DFT results

CaNi4B (#191) was studied in r2SCAN meta-GGA, where its fully quasi-harmonic mean linear thermal expansivity at T = 300 K computed with r2SCAN equals 12.0 ppm/K and its absolute ratio of negative- to positive-Grüneisen mode contributions to thermal expansion at 300 K, calculated with r²SCAN equals 0.00 %.